Calculated properties

We ran r²SCAN on Y2ZnN [Cmcm] and found that its smallest principal value of the phonon-limited resistivity tensor at 300 K is 25.67 uOhm cm. We ran PBEsol on Cs2Th3Te6 [No. 12] and found that its smallest principal value of the phonon-limited resistivity tensor at 300 K is 181.12 uOhm cm, its resistivity anisotropy ρ_max/ρ_min is 9.03, its phonon contribution to the electrical resistivity at 77 K (Ziman formula) is 62.08 uOhm cm, its temperature coefficient of the phonon-limited resistivity at 300 K is 0.337 % per K, its Drude scattering time τ at 300 K is 4.0 fs and its unscreened plasma energy ħω_p calculated with the PBEsol functional is 2.17 eV. When Ti3ZnN [No. 63] is calculated with r²SCAN, the smallest principal value of the phonon-limited resistivity tensor at 300 K is 23.82 uOhm cm. We ran PBEsol on cubic NbC and found that its smallest principal value of the phonon-limited resistivity tensor at 300 K is 17.60 uOhm cm, its resistivity anisotropy ρ_max/ρ_min is 1.00, its phonon contribution to the electrical resistivity at 77 K (Ziman formula) is 1.89 uOhm cm, its temperature coefficient of the phonon-limited resistivity at 300 K is 0.416 % per K, its Drude scattering time τ at 300 K is 4.8 fs and its unscreened plasma energy ħω_p calculated with the PBEsol functional is 7.58 eV.